Computed values

crystal	symmetry	system	functional	remark	result
ScNiZn11	C2/m	-	r2SCAN	-	shear modulus 50.3 GPa; Young's modulus 130 GPa; Poisson ratio 0.29; density 7.35 g/cm³; hydrostatic bulk modulus 104 GPa; universal anisotropy index 0.35
La2AlSi2	Pbam	-	r2SCAN	-	interband ε2 (0.5 eV) 44; interband ε2 (0.75 eV) 35; interband ε2 (1 eV) 28; interband ε2 (1.25 eV) 29; interband ε2 (1.5 eV) 27; interband ε2 (2 eV) 25
H₅IrSr₂	I4mm, no. 107	-	r2SCAN	-	energy of formation -0.70 eV/atom
Co₂O₆RaSr	Amm2, no. 38	-	r²SCAN+U	-	theoretical band gap 1.33 eV
NdScTe₃	Pnma, no. 62	-	r²SCAN+rVV10	-	density 6.27 g/cm³; energy above competing phases 162 meV/atom
inverse perovskite Ca₃NSn	-	-	r2SCAN	-	colour CIELAB (L*) 48; colour CIELAB (a*) -11; colour CIELAB (b*) -14; colour CIELAB (C*) 18
(Ta₂O₅)₀.₂₆₆(TiO₂)₀.₃₄₂(ZrO₂)₀.₂₆₆(HfO₂)₀.₁₂₇ glass	-	-	r²SCAN+rVV10	a learned potential made the glass	density 6.54 g/cm³
AlCoGaO₄	P4₁, no. 76	-	r²SCAN+U	-	mean on site force constant (Co) 227 N/m; mean on site force constant (Ga) 330 N/m; mean on site force constant (Al) 309 N/m; mean on site force constant (O) 254 N/m
ScSeS	C2/m	holes	r²SCAN+SOC	The undoped crystal's own electrons and holes change the coefficient by 10 μV/K or more up to 10¹⁹ per cm³ at 600 K and up to 10²⁰ at 900 K, and the second set's often at heavier doping and lower temperature too. Those values hang on the gap, and on giving electrons and holes the same relaxation time. r2SCAN usually makes a gap too narrow. HSE06 gives these bands a gap of 0.89 eV	Seebeck coefficient at 300 K (doping 1e+18 per cm³) 484 μV/K; Seebeck coefficient at 300 K (doping 1e+19 per cm³) 296 μV/K; Seebeck coefficient at 300 K (doping 1e+20 per cm³) 162 μV/K; Seebeck coefficient at 300 K (doping 1e+21 per cm³) 84 μV/K
IrNi₄W	F-43m, no. 216	-	r2SCAN	-	absorption of a small sphere in water (400 to 700 nm) 9.6 μm²/μm³; absorption of a small sphere in water (700 to 1350 nm) 2.5 μm²/μm³
La2ZrCo9	R-3m	-	r2SCAN	-	volume 14.9 Å³/atom
CuGaMn	P6₃/mmc, no. 194	-	r2SCAN	-	volume 13.8 Å³/atom
m-O₂Zr	-	iron at an interstitial site	r²SCAN with HSE06 band edges	further charges may be stable	emission width at 300 K (electron capture at charge +3) 0.60 eV
R-3m Ti5Al2C3(0001) on P63mc PbI2(0001) [4H polytype]	-	-	r²SCAN+rVV10	this method failed a lab check: work of separation	work of separation 1.28 J/m²
Be₃Pd₂Rh	P4/mmm, no. 123	-	r2SCAN	-	colour CIELAB (L*) 79; colour CIELAB (a*) 0.00; colour CIELAB (b*) 2; colour CIELAB (C*) 2
Ca2La3Sn3	P63/mcm	-	r2SCAN	-	mean Bader basin volume (Ca) 15.9 Å³; mean Bader basin volume (La) 30.0 Å³; mean Bader basin volume (Sn) 48.8 Å³
ordered Mg₀.₂Zn₀.₈O	I-4, no. 82	-	r2SCAN	-	density 5.15 g/cm³; energy above competing phases 31 meV/atom; cohesive energy 4.05 eV/atom
AlAs₂Ba	Immm, no. 71	-	r²SCAN+rVV10	-	colour CIELAB (L*) 60; colour CIELAB (a*) 6; colour CIELAB (b*) 0.00; colour CIELAB (C*) 6
Sc₂Te₃	R-3, no. 148	(11-23) facet	the study of adsorption in HSE06 (starting from r²SCAN's structures)	-	adsorption energy of CO by HSE06 -0.61 eV
Na₂O₈PdSe₂	P-1, no. 2	-	r2SCAN	-	field gradient Vzz (Na) 0.83 ×10²¹ V/m²; field gradient's asymmetry (Na) 0.57; quadrupole coupling size (Na) 2.10 MHz; highest NQR line (Na) 1.10 MHz; field gradient Vzz (Se) -6.35 ×10²¹ V/m²; field gradient's asymmetry (Se) 0.75
CrRhSbO6	P42nm	121Sb Mössbauer spectrum	r2SCAN	-	isomer shift against InSb (Sb) 7.39 mm/s; quadrupole coupling (Sb) -2.64 mm/s; field gradient Vzz (Sb) 6.03 ×10²¹ V/m²; field gradient's asymmetry (Sb) 0.41
AsGa₆P₂Sb₃	P3m1, no. 156	-	PBEsol	-	elastic constant C44 32.55 GPa; Poisson's ratio (Hill average) 0.249; Vickers hardness (empirical estimate) 5.621 GPa; longitudinal speed of sound in a polycrystal 4.643 km/s; transverse speed of sound in a polycrystal 2.684 km/s; elastic Debye temperature 304.8 K
Ag₂BInSe₄	I-4, no. 82	-	r2SCAN	-	mean Bader charge (Ag) 0.34 e; mean Bader charge (In) 1.12 e; mean Bader charge (B) 0.85 e; mean Bader charge (Se) -0.66 e
MgV2O3	I4/mmm	-	r²SCAN+U	-	energy of formation -2.42 eV/atom
In₄P₄SZn	R3m, no. 160	-	r²SCAN+rVV10	-	energy of formation -0.44 eV/atom
LiO₄V₂	Imma, no. 74	-	r²SCAN+U	-	shear modulus 67 GPa; Young's modulus 170 GPa
Ca₄O₁₁Ti₄	P1, no. 1	-	r²SCAN+U	-	energy above hull 72 meV/atom; density 3.87 g/cm³
Ba3TiO5	I4/mcm	neutral O vacancy, site 4c at 0 0 0, O-rich	r2SCAN	-	unrelaxed formation energy 6.41 eV; change of net moment 0.0 μB
BiK₂S₄Sb	P2/m, no. 10	-	r²SCAN+rVV10	-	energy above hull 33 meV/atom; cohesive energy 3.31 eV/atom; density 4.25 g/cm³; formation energy with spin-orbit coupling -0.828 eV/atom
CaLaIrCu	Amm2	-	r2SCAN	-	interband ε2 (0.5 eV) 35; interband ε2 (0.75 eV) 35; interband ε2 (1 eV) 19; interband ε2 (1.25 eV) 19; interband ε2 (1.5 eV) 13; interband ε2 (2 eV) 18
PbSn₃Te₄	Pm-3m, no. 221	hole-type charge carriers	r²SCAN+SOC	The undoped crystal's own electrons and holes change the coefficient by 10 μV/K or more up to 10¹⁹ per cm³ at 300 K, up to 10¹⁹ at 600 K and up to 10²⁰ at 900 K, and the second set's often at heavier doping and lower temperature too. Those values hang on the overlap, and on giving electrons and holes the same relaxation time. r2SCAN can close a real gap. HSE06 gives these bands no gap	Seebeck coefficient at 600 K (doping 1e+18 per cm³) 62 μV/K; Seebeck coefficient at 600 K (doping 1e+19 per cm³) 94 μV/K; Seebeck coefficient at 600 K (doping 1e+20 per cm³) 162 μV/K; Seebeck coefficient at 600 K (doping 1e+21 per cm³) 68 μV/K
AcMo₂NaO₈	I-4, no. 82	-	r2SCAN	-	energy of formation -2.64 eV/atom